MgAm2VO6 in C2/m, no. 12 was studied in r2SCAN+U, where its field gradient Vzz (Mg) equals 0.58 ×10²¹ V/m², its field gradient's asymmetry (Mg) equals 0.89, its quadrupole coupling size (Mg) equals 2.80 MHz, its highest NQR line (Mg) equals 0.753 MHz, its field gradient Vzz (V) equals 4.77 ×10²¹ V/m² and its field gradient's asymmetry (V) equals 0.67.

Within r2SCAN, La2Pd4Ge3P in P-4m2 is found to have a field gradient Vzz (La) of -1.97 ×10²¹ V/m², a field gradient's asymmetry (La) of 0.39, a quadrupole coupling size (La) of 9.80 MHz, a highest NQR line (La) of 2.07 MHz, a field gradient Vzz (P) of -3.95 ×10²¹ V/m² and a field gradient's asymmetry (P) of 0.00.

Zr2PdAl3 in P63/mmc, no. 194 was studied in r2SCAN, where its field gradient Vzz (Zr) equals 1.20 ×10²¹ V/m², its field gradient's asymmetry (Zr) equals 0.00, its quadrupole coupling size (Zr) equals 5.09 MHz, its highest NQR line (Zr) equals 1.53 MHz, its field gradient Vzz (Pd) equals 3.59 ×10²¹ V/m² and its field gradient's asymmetry (Pd) equals 0.00.

Within r2SCAN, Sr3Ga2ZrO8 in P-3m1, no. 164 is found to have a field gradient Vzz (Ga) of -10.8 ×10²¹ V/m², a field gradient's asymmetry (Ga) of 0.00, a quadrupole coupling size (Ga) of 44.8 MHz, a highest NQR line (Ga) of 22.4 MHz, a field gradient Vzz (Zr) of -3.88 ×10²¹ V/m² and a field gradient's asymmetry (Zr) of 0.00.